Simulation summary

Hg₃PdGa₂Al₃ in P6̄2m / DFT (r2SCAN) / elastic constant C11: 82.00 GPa / elastic constant C12: 75.87 GPa / elastic constant C13: 65.12 GPa / elastic constant C33: 76.23 GPa / elastic constant C44: -9.52 GPa
MgGeN₂ in R3̄m / vdW-DF2 (remark: doubtful: the cell is unstable against strain in DFT) / elastic constant C11: 107.5 GPa / elastic constant C12: 37.86 GPa / elastic constant C13: 35.47 GPa / elastic constant C33: 280.3 GPa / elastic constant C44: -4.53 GPa
PdNiSn in P4/nmm / DFT (PBEsol) (remark: doubtful: the cell is unstable against strain in DFT) / elastic constant C11: 176.1 GPa / elastic constant C12: 137.4 GPa / elastic constant C13: 131.4 GPa / elastic constant C33: 225.1 GPa / elastic constant C44: -55.99 GPa